DFT results

Formula, Space group, Theory, Result
Ba2 Ni3 P4, Ibam, DFT-PBE, unit cell volume 674.3 Å³; number of formula units Z 4
BeSnGe2As4, I-42m, DFT-r2SCAN, unit cell volume (Z = 2) 373.1 Å³
D019 WIr3, -, PET-OMat-S (machine-learned potential), unit cell volume (8 atoms) 117.6 Å³; volume per atom 14.70 Å³
YPd4GaAl2, R-3m, DFT-r2SCAN, "unit cell volume (hexagonal axes, Z = 3) 402.7 Å³"
rock salt CdTe, -, PET-OMat-S (machine-learned potential), unit cell volume 230.9 Å³; number of formula units Z 4; volume per atom 28.87 Å³
Ca3 Cu4 Zn4, Immm, DFT-r2SCAN, unit cell volume 419.8 Å³; number of atoms in the cell 22
ordered SrHf0.5Ti0.5O3, Pc, DFT-r2SCAN, unit cell volume 257.0 Å³; number of atoms in the cell 20; volume per atom 12.85 Å³
O2 Si1, P21, Vashishta (force field), unit cell volume 172.4 Å³; number of formula units Z 4
O7 S2 Ti1, P3, DFT-r2SCAN, unit cell volume (10 atoms) 138.1 Å³; volume per atom 13.81 Å³
Mg2Sn3Se6S2, P213, r2SCAN+rVV10, unit cell volume (52 atoms) 1301 Å³; volume per atom 25.02 Å³
Al1 Li1 N4 Si2, I-4, DFT-r2SCAN, unit cell volume (16 atoms) 153.8 Å³
La3Pd3Cu2, P-62m, DFT-r2SCAN, unit cell volume 176.3 Å³; number of formula units Z 1